Computed values

Mg2Hg2S3Se (space group P3m1), on the lattice of Mg2Cd2S3Se by PET-OMat-S (machine-learned potential) -> min. optical phonon freq. at Γ (imag. as negative) 22.89 cm⁻¹
ZrMoZn4 (space group F-43m, cubic) by HSE06 -> min. optical phonon freq. at Γ (imag. as negative) 94.86 cm⁻¹
ordered In0.75Al0.25As (space group P3m1, trigonal), (0001) in-plane biaxial strain of +1.5%, no out-of-plane cell relaxation by HSE06 -> min. optical phonon freq. at Γ (imag. as negative) 40.02 cm⁻¹
MoZn5 (space group P-62m, hexagonal) by HSE06 -> min. optical phonon freq. at Γ (imag. as negative) 101.1 cm⁻¹
Sr3InO (space group Pm-3m, cubic), (001) plane strained biaxially by -2% by PBEsol -> min. optical phonon freq. at Γ (imag. as negative) 81.88 cm⁻¹
RbSrSbCl6 (space group P312, trigonal), cell parameters taken from RbCaSbCl6 by PET-OMAD-S+D3(BJ) (machine-learned potential) (remark: doubtful: it relaxed to a cell whose proportions differ from the given one's by over 8%) -> min. optical phonon freq. at Γ (imag. as negative) -36.32 cm⁻¹
B3P2N (space group P3m1, trigonal) by PBEsol -> min. optical phonon freq. at Γ (imag. as negative) 136.6 cm⁻¹
Cd4LaY (space group F-43m, cubic) by PBEsol -> min. optical phonon freq. at Γ (imag. as negative) 60.67 cm⁻¹, electron-phonon coupling constant λ 0.538, electronic mean free path ℓ at 300 K 3.903 nm
Ti4AlN4 (space group I4/m, tetragonal) by PBEsol -> min. optical phonon freq. at Γ (imag. as negative) 168.3 cm⁻¹
CoNi5 (space group Cmmm, orthorhombic) by PBEsol -> min. optical phonon freq. at Γ (imag. as negative) 193.7 cm⁻¹
CrN (space group P-62m) by HSE06 -> min. optical phonon freq. at Γ (imag. as negative) -1419 cm⁻¹
TaCu2In (space group Fm-3m, cubic), (110) in-plane biaxial strain of +3%, no out-of-plane cell relaxation by PET-OMat-S (machine-learned potential) -> min. optical phonon freq. at Γ (imag. as negative) 109.8 cm⁻¹
chalcopyrite CuGaTe2 by PET-OMat-S+D3(BJ) (machine-learned potential) -> min. optical phonon freq. at Γ (imag. as negative) 52.02 cm⁻¹
TiNb3C4 (space group Pm-3m, cubic) by HSE06 -> min. optical phonon freq. at Γ (imag. as negative) 227.8 cm⁻¹
orthorhombic GeS (space group Pnma, orthorhombic), +1.5% [010]/[100] shear strain by rVV10 -> min. optical phonon freq. at Γ (imag. as negative) 39.74 cm⁻¹
MgRhZn (space group Amm2, orthorhombic), (100) plane strained biaxially by +3% by r2SCAN -> min. optical phonon freq. at Γ (imag. as negative) 87.21 cm⁻¹